r2SCAN predicts that substitutional Zn on the Zr site in non-crystalline ZrO2 (site-averaged) (remark: the same calculation in HSE06 failed its lab check; a learned potential made the glass) has a trap level Et − Ev (-1/0) of 1.03 eV, a trap level Et − Ev (-2/-1) of 0.74 eV and a trap level Et − Ev (-2/0) of 0.89 eV.
r2SCAN with HSE06 band edges predicts that antisite Ga on the S sublattice in GaS6Y3 in Cmc2_1, #36 (position 4a, x/a = 0, y/b = 0.46, z/c = 0.77) (remark: further charges may be stable) has a trap level Et − Ev (+2/+3) of 1.38 eV, a trap depth Ec − Et (+2/+3) of 1.72 eV, a trap level Et − Ev (+1/+2) of 1.54 eV, a trap depth Ec − Et (+1/+2) of 1.55 eV, a trap level Et − Ev (0/+1) of 2.05 eV and a trap depth Ec − Et (0/+1) of 1.05 eV.
HSE06 predicts that a H interstitial in Ag2CdGeSe2Te2 in C2, #5 has a trap level Et − Ev (0/+1) of 0.79 eV and a trap depth Ec − Et (0/+1) of 0.01 eV.
r2SCAN gives N on O's site next to interstitial H in α-Al2O3 in R-3c (remark: N_O–H_i(+4) may not be converged; the host may rearrange around N_O–H_i(+4)) a trap level Et − Ev (+2/+4) of -0.28 eV.
HSE06 predicts that substitutional F on the Se site in CuSScSe2Sr in Cmcm, #63 has a trap level Et − Ev (0/+1) of 1.59 eV and a trap depth Ec − Et (0/+1) of 0.03 eV.
r2SCAN+rVV10 with HSE06 band edges predicts that the Sb self-interstitial in alpha-antimony tritelluride has a trap level Et − Ev (-1/+3) of 0.21 eV and a trap depth Ec − Et (-1/+3) of 0.22 eV.
DD-RSH-CAM predicts that antisite Ta on the Li sublattice in Li7O6Ta in R3, #146 (position 3a, x/a = 0, y/b = 0, z/c = 0) has a trap level Et − Ev (+3/+4) of 4.40 eV, a trap depth Ec − Et (+3/+4) of 3.78 eV, a trap level Et − Ev (+2/+3) of 5.24 eV, a trap depth Ec − Et (+2/+3) of 2.94 eV, a trap level Et − Ev (+1/+2) of 5.45 eV and a trap depth Ec − Et (+1/+2) of 2.73 eV.
r2SCAN with HSE06 band edges predicts that antisite C on the O sublattice in AlCOSc in P6_3mc, #186 (remark: further charges may be stable) has a trap level Et − Ev (-2/-1) of 0.94 eV and a trap depth Ec − Et (-2/-1) of 1.24 eV.
HSE06 predicts that F on O's site in BaSr2MgSi2O8 in P-3m1 (site 2d at 1/3 2/3 1.0) has a trap level Et − Ev (-1/+1) of 5.23 eV and a trap depth Ec − Et (-1/+1) of 1.43 eV.
HSE06 predicts that N on C's site in Sc4C3 in I-43d (remark: further charges may be stable) has a trap level Et − Ev (0/+1) of 1.01 eV and a trap depth Ec − Et (0/+1) of 0.00 eV.
HSE06 gives antisite O on the Se sublattice in bismuth oxyselenide (Bi2O2Se) in C2/c, #15 a trap level Et − Ev (0/+2) of 0.80 eV and a trap depth Ec − Et (0/+2) of 0.81 eV.
r2SCAN with HSE06 band edges predicts that K on Ba's site in Ba5Ta4O15 in P-3m1 (site 1a at 0 0 0) (remark: further charges may be stable) has a trap level Et − Ev (-1/0) of 0.83 eV and a trap depth Ec − Et (-1/0) of 3.69 eV.
r2SCAN with HSE06 band edges predicts that substitutional Cl on the O site in monoclinic bismuth titanate (position 2a, x/a = 0.22, y/b = 0.3, z/c = 0.19) (remark: further charges may be stable) has a trap level Et − Ev (0/+1) of 3.27 eV.
HSE06 predicts that substitutional Fe on the Cu site in CuGeLa3S7 in P6_3, #173 has a trap level Et − Ev (+1/+2) of 0.34 eV, a trap depth Ec − Et (+1/+2) of 2.37 eV, a trap level Et − Ev (0/+1) of 1.96 eV and a trap depth Ec − Et (0/+1) of 0.75 eV.
HSE06 predicts that substitutional Mg on the Li site in LiN3Si2 in Cmc2_1, #36 has a trap level Et − Ev (-1/+1) of 5.41 eV and a trap depth Ec − Et (-1/+1) of 1.09 eV.
r2SCAN+rVV10 with HSE06 band edges gives As vacancy in MgCdSn2As4 in I-4 (remark: further charges may be stable) a trap level Et − Ev (-1/0) of 0.57 eV and a trap depth Ec − Et (-1/0) of 0.27 eV.